Simulation summary

With AMSET (on r2SCAN's bands), we obtain for Ba2Mg4BiSb3 (space group P-3m1) (wavelength: 580, thickness: 500, diameter: 5, bias: 0, gap: HSE06, bands: semilocal) an electron mobility in the photodiode of 46.7 cm²/Vs and a μp in the photodiode of 72.6 cm²/Vs. Calculations on Ge2TeSe (space group R3m) (wavelength: 670, thickness: 2500, diameter: 30, bias: 5, gap: HSE06, bands: semilocal) with AMSET (on r2SCAN's bands) yield an electron mobility in the photodiode of 300.0 cm²/Vs and a μp in the photodiode of 173.7 cm²/Vs.